Calculated properties

Compound; Symmetry; Functional; Result
Al3AgSc3Si2; P-62m; r2SCAN; V/N 17.5 A^3/atom
eringaite (calcium scandium silicate); -; r2SCAN; "pressure coefficient of the band gap dE_g/dP 32.0 meV/GPa; calculated ∂E_g/∂(ln V) -4.61 eV; calculated dE_g^dir/d ln V -4.61 eV; bulk modulus 144 GPa"